Calculated properties

## Si2OS3 [C2, No. 5]
a learned potential, harmonic, at constant volume, without any electrons' part, on a structure that the potential relaxed and DFT didn't results
harmonic phonon heat capacity at 298 K calculated with a machine-learned potential: 112.2 J/(mol K)

## Ca2CoPt3Si4 [P-4m2]
r2SCAN results
energy above the convex hull: 22 meV/atom
cohesive energy of the solid: 5.36 eV per atom
D(EF): 0.39 per eV per atom
Sommerfeld constant without mass enhancement: 9.3 mJ/(mol K²)
density: 8.24 g/cm^3
formation energy per atom including spin-orbit coupling: -0.895 eV per atom

## CaZrCu4Al2 [P-6m2, No. 187]
r2SCAN results
energy above the convex hull: 53 meV/atom
cohesive energy of the solid: 4.11 eV per atom
D(EF): 0.46 per eV per atom
Sommerfeld constant without mass enhancement: 8.64 mJ/(mol K²)
density: 5.48 g/cm^3

## KNaMnSe3 [P-1, No. 2]
r2SCAN+rVV10 results
energy above the convex hull: 74 meV/atom
cohesive energy of the solid: 3.25 eV per atom
D(EF): 0.22 per eV per atom
Sommerfeld constant without mass enhancement: 3.06 mJ/(mol K²)
density: 3.82 g/cm^3

## LuNi4Ge [F-43m, No. 216], lattice fixed to that of LuNi4Sn
PBEsol+DMFT results
Sommerfeld constant: 16.290 mJ/(mol K²)

## TaTiC [Pmmn, No. 59]
PBEsol+DMFT results
Sommerfeld constant: 4.521 mJ/(mol K²)

## SrZnSbF [P4/nmm]
r2SCAN results
Cv (T = 50 K): 37.2 J/(mol K)
Cv (T = 100 K): 70.0 J/(mol K)
Cv (T = 200 K): 90.0 J/(mol K)
Cv (T = 298 K): 95.2 J/(mol K)
Cv (T = 600 K): 98.4 J/(mol K)
Cv (T = 1000 K): 99.2 J/(mol K)

## RhAl2 [Fm-3m, No. 225]
PBEsol+DMFT results
Sommerfeld constant: 3.423 mJ/(mol K²)

## Mg15In [P-6m2, No. 187]
r2SCAN results
energy above the convex hull: 3 meV/atom
cohesive energy of the solid: 1.78 eV per atom
D(EF): 0.36 per eV per atom
Sommerfeld constant without mass enhancement: 13.6 mJ/(mol K²)
density: 2.21 g/cm^3

## Ti3C [R-3c]
PBEsol+DMFT results
Sommerfeld constant: 7.604 mJ/(mol K²)

## Pd5Au2Zn [I4/mmm, No. 139]
r2SCAN results
energy above the convex hull: 26 meV/atom
cohesive energy of the solid: 3.81 eV per atom
D(EF): 0.63 per eV per atom
Sommerfeld constant without mass enhancement: 11.84 mJ/(mol K²)
density: 13.41 g/cm^3
formation energy per atom including spin-orbit coupling: -0.218 eV per atom

## CrB-type NbB [Cmcm, No. 63]
PBEsol+DMFT results
Sommerfeld constant: 1.268 mJ/(mol K²)
experiment: Sommerfeld coefficient = 1.39 mJ/(mol K²) (traces of Nb3B2)